Computed values

[r²SCAN+rVV10] Hf2ZrO [No. 9]: unit cell volume (Z = 4) = 276.3 Å³